First-principles data

* Ni(O2)2F2 (Pca21): r2SCAN+rVV10 distance between nearest oxygen atoms 1.21 Å, first-neighbor distance r(Ni–F) 1.90 Å
* ordered CaTe0.25Se0.75 (P2/c): r2SCAN+rVV10 first-neighbor distance r(Ca–Se) 2.92 Å, first-neighbor distance r(Ca–Te) 3.08 Å
* MgCoSn2 (Cmcm): r2SCAN meta-GGA first-neighbor distance r(Co–Sn) 2.63 Å, first-neighbor distance r(Mg–Co) 2.79 Å
* Rb2NbI5Br (I4mm): r2SCAN+rVV10 first-neighbor distance r(Nb–Br) 2.51 Å, first-neighbor distance r(Nb–I) 2.74 Å, first-neighbor distance r(Rb–I) 3.90 Å
* NaTlSiO4 (Pnma): r2SCAN meta-GGA first-neighbor distance r(Si–O) 1.62 Å, first-neighbor distance r(Tl–O) 2.16 Å, first-neighbor distance r(Na–O) 2.36 Å
* HoCuAs2 (P4/nmm): r2SCAN meta-GGA first-neighbor distance r(Cu–As) 2.49 Å, distance between nearest arsenic atoms 2.73 Å, first-neighbor distance r(Ho–As) 2.92 Å
* Ir2NbAl (P4/mmm): r2SCAN meta-GGA first-neighbor distance r(Ir–Al) 2.58 Å, first-neighbor distance r(Ir–Nb) 2.80 Å
* Li2MgHg4Cd (R-3m): r2SCAN meta-GGA first-neighbor distance r(Mg–Hg) 2.88 Å, first-neighbor distance r(Li–Hg) 2.92 Å, first-neighbor distance r(Hg–Cd) 2.98 Å